Simulation summary

Mg2Pd3Pt3 [Pmmm] was studied in DFT (r2SCAN), where its interband part of Im ε(ω) at a photon energy of 3 eV equals 11 and its interband part of Im ε(ω) at a photon energy of 5 eV equals 5.0.
Hf2Ir3In2 [R-3m] was studied in DFT (r2SCAN), where its interband part of Im ε(ω) at a photon energy of 0.5 eV equals 23, its interband part of Im ε(ω) at a photon energy of 0.75 eV equals 22, its interband part of Im ε(ω) at a photon energy of 1 eV equals 24, its interband part of Im ε(ω) at a photon energy of 1.25 eV equals 22, its interband part of Im ε(ω) at a photon energy of 1.5 eV equals 19 and its interband part of Im ε(ω) at a photon energy of 2 eV equals 16.